Simulation summary

MgSc<sub>2</sub>Se<sub>2</sub>Te<sub>2</sub> (space group C2) by HSE06 hybrid DFT => average nearest-neighbor distance at the 4-coordinate Sc site 2.681 Å